Compound  Symmetry  Functional  Result
NaCl-type ytterbium monoselenide  -  BLYP  volume of the unit cell 215.8 Å³; number of formula units Z 4
CsK2Cl3  P-3m1  DFT (PBEsol)  conventional cell volume (Z = 1) 202.5 Å³
Ga2Al3As5  Imm2  SevenNet-l3i5 (machine-learned potential)  cell volume V (20 atoms) 474.9 Å³
La2YCd  P4/mmm  r²SCAN+SOC  cell volume (Z = 1) 125.4 Å³; volume per atom 31.36 Å³
SrAg2GeS4  I222  r2SCAN meta-GGA  cell volume 361.9 Å³; number of formula units Z 2; volume per atom 22.62 Å³
Y3RuCu2  P4/mmm  r2SCAN meta-GGA  cell volume V (Z = 1) 122.4 Å³; volume per atom 20.40 Å³
BiCrF8  C2/c  r²SCAN+U  unit cell volume (Z = 4) 722.4 Å³
cubic Laves phase ZrCr2  -  HSE06+D3  cell volume V (24 atoms) 414.5 Å³
SnSiCO6  P2  DFT (PBE)  unit-cell volume (Z = 1) 120.2 Å³
hafnium digermanide (HfGe2)  Cmcm  r2SCAN meta-GGA  conventional cell volume (Z = 4) 214.0 Å³
CH7Ga3O  P-1  rVV10  unit cell volume 347.5 Å³; number of formula units Z 2; volume per atom 14.48 Å³
Ba4Se3Te  Pmmm  r2SCAN meta-GGA  unit cell volume 308.5 Å³; number of formula units Z 1